Computed values

Task: estimate the r2SCAN+U result for CaAg2VO4 [P-1].
Answer: formation energy -2.0 eV per atom